Simulation summary

- Zn2Sn3O8 (C2/m): GGA-PBEsol unit-cell volume (Z = 2) 321.9 Å³
- BaPbGe2O6 (P4/mmm): GGA-PBEsol unit-cell volume (10 atoms) 116.4 Å³, volume per atom 11.64 Å³
- sillenite Bi$_{12}$ZrO$_{20}$: MACE-MPA-0 (machine-learned potential) unit-cell volume 1120 Å³, number of formula units Z 2
- Ca-Mg-La compound CaMg$_2$La (Fm$\bar{3}$m): r²SCAN+D4 unit-cell volume 498.5 Å³, number of atoms in the cell 16, volume per atom 31.16 Å³
- lead silicide Pb$_5$Si$_3$ (Amm2): GGA-PBEsol unit-cell volume 508.0 Å³, number of atoms in the cell 16
- palladium arsenide PdAs (Cmc2$_1$): PET-OMat-S (machine-learned potential) unit-cell volume 425.4 Å³, number of atoms in the cell 24, volume per atom 17.72 Å³
- CsAcGeO$_4$ (P2$_1$/m): r²SCAN unit-cell volume 288.1 Å³, number of atoms in the cell 14
- 4H-ZnS: BEEF-vdW unit-cell volume (8 atoms) 164.1 Å³, volume per atom 20.51 Å³
- Ta-Zr-Mn compound TaZrMn$_4$ (F$\bar{4}$3m): AM05 unit-cell volume 317.0 Å³, number of atoms in the cell 24
- chalcopyrite CuInSe2 (I-42d): SevenNet-l3i5+D3(BJ) (machine-learned potential) unit-cell volume (Z = 4) 390.6 Å³, volume per atom 24.41 Å³
- Sc$_2$HfNi$_4$Ge$_2$Si$_2$ (Immm): r²SCAN unit-cell volume 314.8 Å³, number of atoms in the cell 22
- rubidium chloride RbCl (P6$_3$/mmc): GGA-PBEsol unit-cell volume (4 atoms) 140.0 Å³